Computed values

As measured, Si (Fd-3m) has a Grüneisen parameter of 0.46 (thermal Grüneisen parameter), a heat capacity of 19.5 J/(mol K) (298 K) and a standard entropy of 18.8 J/(mol K) (diamond, 298 K). DFT (PBE) predicts that diamond cubic Si [No. 227] has a thermodynamic Grüneisen parameter γ_th at 300 K of 0.497, a C_P(T = 300 K) of 20.09 J/(mol K) and a S_298.15 of 19.45 J/(mol K).